Calculated properties

Sr4Nb3O10(PO4) (P1) / hybrid DFT (HSE06) / calculated direct gap Eg^dir: 4.23 eV / bandgap calculated with spin–orbit coupling (SOC): 3.56 eV
amorphous Hf2Si2O5N2, Ni on Si's site / hybrid DFT (HSE06) (remark: this method missed its lab check in oxides; a learned potential made the glass; only 2 of 6 sites gave a value) / spread (1σ) across sites of the vertical defect level above Ev for charge +1 to 0: 0.52 eV / spread (1σ) across sites of the vertical defect level above Ev for charge 0 to +1: 0.57 eV / spread (1σ) across sites of the vertical defect level above Ev for charge -2 to -3: 0.03 eV
BiGaO6Se (No. 149), on the lattice of BiGaTeO6 / hybrid DFT (HSE06) / calculated smallest valence-to-conduction band gap at the same k-point: 2.894 eV
α-aluminum(III) oxide, (H_i–Zn_Al) defect complex / hybrid DFT (HSE06) (remark: shallow levels aren't counted) / highest thermodynamically stable charge state: 2 e / q_min (most negative stable charge): -2 e